Calculations on Sn3CuBa2 (No. 69) with DFT-r2SCAN yield a net magnetic moment μ of 0.00 μB/atom.
Calculations on MnLaSbO (No. 129) with DFT-r2SCAN yield a net magnetic moment μ of 0.00 μB/atom.
Calculations on Cu2Bi3Sb3O14 (No. 166) with DFT-r2SCAN (remark: the magnetic order is undecided) yield a net magnetic moment μ of 0.09 μB/atom.
With r²SCAN+U+rVV10, we obtain for HgCuTl2Br6 (No. 12) a net magnetic moment μ of 0.00 μB/atom.